* B3 Eu4 Li1 N6 [Im-3m, #229]: r2SCAN meta-GGA CIELAB lightness 39, CIELAB a* 12, b* 4, chroma (C*ab) 12
* Al1 C1 O1 Sc1 [P63mc, #186], conduction-band electrons: r2SCAN + spin-orbit coupling thermopower S with 1e+18 carriers/cm³ at room temperature -584 μV/K, thermopower S with 1e+19 carriers/cm³ at room temperature -386 μV/K, thermopower S with 1e+20 carriers/cm³ at room temperature -199 μV/K, thermopower S with 1e+21 carriers/cm³ at room temperature -70 μV/K
* Cu1 Ga2 Ni1 [Pnma, #62]: r2SCAN meta-GGA electronic DOS at the Fermi energy 0.27 per eV per atom
* Ti1 W1 [Pmma, #51]: r2SCAN meta-GGA elastic stiffness constant C44 50.3 GPa, elastic stiffness constant C55 53.1 GPa, elastic stiffness constant C66 81.0 GPa
* Ag2 Si2 Yb1 [I4/mmm, #139]: HSE06 hybrid DFT near-Fermi-level density of states (DOS, window half-width ≈ 0.4 eV) 0.275 states/eV per atom
* KCdSb [P4/nmm], holes: r2SCAN + spin-orbit coupling (remark: The undoped crystal's own electrons and holes change the coefficient by 10 μV/K or more up to 10²⁰ per cm³ at 300 K, up to 10²⁰ at 600 K and up to 10²⁰ at 900 K, and the second set's often at heavier doping and lower temperature too. Those values, of which some even have their sign reversed, hang on the gap, and on giving electrons and holes the same relaxation time. r2SCAN usually makes a gap too narrow. HSE06 gives these bands a gap of 0.14 eV) thermopower S with 1e+18 carriers/cm³ at 600 K -37 μV/K, thermopower S with 1e+19 carriers/cm³ at 600 K -30 μV/K, thermopower S with 1e+20 carriers/cm³ at 600 K 45 μV/K, thermopower S with 1e+21 carriers/cm³ at 600 K 67 μV/K
* Ba2 Ca1 Ru1 S6 [I4/m, #87]: DFT (PBEsol) near-Fermi-level density of states (DOS, window half-width ≈ 0.2 eV) 0.471 states/eV per atom, shear modulus (VRH average) 23.02 GPa, Young's modulus (Voigt–Reuss–Hill average) 61.85 GPa, C11 127.8 GPa, C12 64.63 GPa, C13 26.38 GPa
* Bi1 Mn2 S1 [R-3m, #166]: r2SCAN meta-GGA frequency of the lowest Γ-point optical mode (negative values denote imaginary frequencies) 91.55 cm-1
* zirconium diselenide/palladium disulfide van der Waals heterostructure: r2SCAN+rVV10 adhesion energy 14.9 meV Å⁻², interlayer distance d 3.24 Å, interface dipole (ID) 0.105 eV
* Hf6Co7Al16 [Fm-3m]: r2SCAN meta-GGA shear elastic modulus 101 GPa, Young's modulus of elasticity 245 GPa
* Se8 Ta3 W1 [Cm, #8]: r2SCAN+rVV10 electronic DOS at the Fermi energy 0.16 per eV per atom
* Nb5 Ru3 [P4/mmm, #123], neutral ruthenium vacancy (site 2 of 2), 32-site supercell, μ_Ru at the Ru-rich limit: HSE06 hybrid DFT (remark: doubtful: it includes the strain energy of another functional's geometry) formation energy 1.8 eV
* Cs2 Mn1 Se4 Ti1 [Fddd, #70]: r2SCAN+rVV10 Mn quadrupolar coupling magnitude 26.2 MHz, max. NQR freq. (Mn) 7.75 MHz, Vzz(Ti) -1.39 ×10²¹ V/m², EFG asymmetry (Ti) 0.35, Ti quadrupolar coupling magnitude 8.29 MHz, max. NQR freq. (Ti) 1.75 MHz
* Ag1 Ga1 La1 [P-6m2, #187]: r2SCAN meta-GGA n(Ga 4s) per atom summed over filled states 1.3, centroid of the occupied Ga 4s PDOS (EF = 0) -6.16 eV, n(Ga 4p) per atom summed over filled states 2.3, centroid of the occupied Ga 4p PDOS (EF = 0) -1.71 eV
* Ga1 K1 Si1 [P-6m2, #187]: r2SCAN meta-GGA formation energy relative to the convex hull 0.0 meV atom⁻¹, atomisation energy per atom 2.98 eV/atom, volumetric mass density 2.80 g/cc
* Cs1 F6 In1 Mn1 [Imma, #74]: r2SCAN+U net magnetization 0.0 Bohr magnetons per atom
* B1 Cr1 O4 Pb1 [Pnma, #62], (1 0 1) facet, top layer B, then Pb: r2SCAN+U outward displacement of the outermost B atoms relative to the slab centre -0.52 Å
* Ca2TiO4 [Pnma], (100) surface, ending in Ca over 2 O, from the bulk band edges: HSE06 hybrid DFT surface IP 5.4 eV
* chalcopyrite AISe: r2SCAN meta-GGA frequency of the lowest Γ-point optical mode (negative values denote imaginary frequencies) 24.20 cm-1
* scandium monotelluride [P63/mmc, #194]: r2SCAN meta-GGA slope of ω(P) for the highest-energy phonon 6.7 cm-1/GPa, mode Grüneisen parameter γ(ω_max) 2.09, min. Grüneisen γ (modes ≥ 50 cm-1) 1.4, elastic bulk modulus 68 GPa
* C13H12N4O2S2 [P-1, #2]: r2SCAN+rVV10 electron effective mass 20.00 m_0
* hexagonal lutetium manganite [P63cm, #185]: PBE0 C33 362 GPa, C44 109 GPa, C66 60.8 GPa
* Rb3LuBr4Cl2 [P-1]: r2SCAN meta-GGA electron effective mass 0.41 m_0
* Au1 Ba1 La1 Te3 [Cmcm, #63]: r2SCAN + spin-orbit coupling (remark: The undoped crystal's own electrons and holes change the coefficient by 10 μV/K or more up to 10¹⁸ per cm³ at 900 K, and the second set's often at heavier doping and lower temperature too. Those values hang on the gap, and on giving electrons and holes the same relaxation time. r2SCAN usually makes a gap too narrow. HSE06 gives these bands a gap of 1.17 eV) σ/τ (undoped, 600 K) 0.00028 ×10¹⁸ per Ω m s, σ/τ (undoped, 900 K) 0.012 ×10¹⁸ per Ω m s
* Au2 Cl1 Cs5 H1 [Cmcm, #63]: r2SCAN+rVV10 plasma frequency ωp 1.44 eV, RMS Fermi velocity 2.67 ×10⁵ m/s, figure of merit ρ0λ 67.4 ×10⁻¹⁶ Ω m², smallest principal plasma frequency 0.68 eV, highest plasma frequency ωp in any direction 1.82 eV, resistivity–mean free path product along the best axis 44.6 ×10⁻¹⁶ Ω m²
* lutetium sesquioxide [Ia-3, #206]: r2SCAN meta-GGA αV/3 at room temperature 6.2 ppm/K, average linear thermal expansion coefficient between 300 and 1000 K 7.3 ppm/K, fully quasi-harmonic thermal expansion coefficient at room temperature 6.3 ppm/K, average Gruneisen parameter at room temperature 1.24, thermal pressure slope αV·KT at room temperature 3.0 MPa/K, ΔVZP/V_static 0.58 % of volume; vs measured: linear thermal expansion coefficient = 7.8 10⁻⁶/K (293 to 1273 K), Grüneisen parameter = 1.062 (Mn2O3 type, polycrystal, 293 K, 96% dense)
* Ni1 S4 Y5 [I4/m, #87]: MACE-MPA-0 (machine-learned potential) shear modulus (VRH average) 45.33 GPa, Young's modulus (Voigt–Reuss–Hill average) 113.8 GPa, C11 154.4 GPa, C12 48.64 GPa, C13 30.15 GPa, C33 171.8 GPa
* Cr1 Mg5 Rh6 [Immm, #71], (0 1 1) facet, top layer a half-occupied layer of Mg, then Rh, Mg and Rh: r2SCAN meta-GGA WF 3.7 eV
* Ba2 In3 Zn1 [Cm, #8]: r2SCAN meta-GGA Vzz(Zn) 1.32 ×10²¹ V/m², EFG asymmetry (Zn) 0.19, Zn quadrupolar coupling magnitude 3.88 MHz, max. NQR freq. (Zn) 1.16 MHz
* C2H4Ba2F2O6S2 [P21/c]: r2SCAN+rVV10 E_form -1.8 eV/atom
* F6 Na2 Np1 [C2, #5]: r2SCAN shifted to the HSE06 gap static refractive index n(0) 1.53, ε∞ 2.35, refractive index at 589 nm 1.55, long-wavelength Δn 0.013, refractive-index anisotropy at 589 nm 0.014, Abbe number Vd 65
* Al1 Ca2 Rh2 [Immm, #71]: r2SCAN meta-GGA elastic stiffness constant C44 21.0 GPa, elastic stiffness constant C55 35.9 GPa, elastic stiffness constant C66 47.3 GPa